Task: estimate the r2SCAN shifted to the HSE06 gap result for Sr3(PO4)2 in P21/c.
Answer: refractive index at 589 nm (nearly perpendicular to the bc plane) 1.54, refractive index at 589 nm (at 5° from c) 1.56 and refractive index at 589 nm (along b) 1.57

Task: estimate the WC result for CuGaSiTe4 in I-4 (remark: doubtful: it includes the strain energy of another functional's geometry).
Answer: formation energy -0.14 eV/atom

Q: What does r2SCAN give for monoclinic barium lanthanum copper sulfide (Ba2LaCu5S6) in C2/m, #12?
A: The isochoric specific heat at 298 K is 0.356 J/(g K).

Q: What does r2SCAN+rVV10 give for amorphous CaO-Al2O3-SiO2 (27.2 mol% SiO2 and 23.5 mol% Al2O3, balance CaO) (remark: a learned potential made the glass)?
A: The mean Born charge (Al) is 2.58 e, the mean Born charge (Ca) is 2.34 e, the mean Born charge (O) is -1.82 e and the mean Born charge (Si) is 2.99 e.